First-principles data

With RPBE, we obtain for the (111) surface of Au2AsP2 in C2/m (remark: on (111), next to P) a RPBE energy of NH3 fragments coadsorbed on neighboring sites of -0.84 eV.